First-principles data

r²SCAN run on HfCo4Pt (F-43m) (remark: another spin order may be lower) finished: magnetic moment = 6.76 μB/formula unit